{"formula": "cubic Laves phase GdIr₂(110) surface", "case": "a half-occupied layer of Ir termination above GdIr", "xc": "DFT-r2SCAN", "outer atoms move out from slab middle (Ir) [Å]": -0.27}
{"formula": "Br₆CeLi₂Rb", "sg": "R3̄", "xc": "r2SCAN+U", "field gradient Vzz (Rb) [×10²¹ V/m²]": -3.28, "field gradient's asymmetry (Rb)": 0.00, "quadrupole coupling size (Rb) [MHz]": 10.6, "highest NQR line (Rb) [MHz]": 5.30, "field gradient Vzz (Li) [×10²¹ V/m²]": 0.00, "field gradient Vzz (Br) [×10²¹ V/m²]": 3.40}
{"formula": "alpha′-CoFe", "xc": "DFT-r2SCAN", "lattice constant a [Å]": 2.838, "experimental value": "a = 2.856 Å (wairauite)"}
{"formula": "Al₄CO₄", "sg": "Cmc2₁", "case": "point defect Mg_Al, site 4a at 0 0.06 0", "xc": "r2SCAN with HSE06 band edges", "remark": "further charges may be stable", "emission width at 300 K (electron capture at charge 0) [eV]": 0.65}
{"formula": "Ir₃Si₂Sr", "sg": "P6/mmm", "xc": "DFT-r2SCAN", "shear modulus [GPa]": 105, "Young's modulus [GPa]": 266, "Poisson ratio": 0.27, "density [g/cm³]": 11.9, "hydrostatic bulk modulus [GPa]": 188, "universal anisotropy index": 0.13}
{"formula": "GeSSe", "sg": "P2₁/c", "case": "point defect Vac_Se", "xc": "r2SCAN+rVV10 with HSE06 band edges", "emission width at 300 K (hole capture at charge -1) [eV]": 0.43}
{"formula": "Li2SrBe4O6", "sg": "P4/ncc", "xc": "r2SCAN shifted to the HSE06 gap", "refractive index at 589 nm (across c)": 1.71, "refractive index at 589 nm (along c)": 1.70}
{"formula": "Cr₂MgSe₆Sn", "sg": "R3", "xc": "r2SCAN shifted to the HSE06 gap", "refractive index at 589 nm (across c)": 3.58, "refractive index at 589 nm (along c)": 3.74}
{"formula": "C₃Mg₂", "sg": "C2/m", "xc": "DFT-r2SCAN", "mean Bader charge (Mg) [e]": 1.70, "mean Bader charge (C) [e]": -1.13}
{"formula": "HgRb₂Se", "sg": "Fm3̄m", "xc": "evGW0@r2SCAN", "computed smallest direct gap [eV]": 3.159}
{"formula": "Hf3Ti3NiSb2", "sg": "P-62m", "xc": "DFT-r2SCAN", "net moment [μB per atom]": 0.00}
{"formula": "Br₄Cl₂PaTl₂", "sg": "C2/m", "xc": "r2SCAN+rVV10", "energy of formation [eV per atom]": -1.54}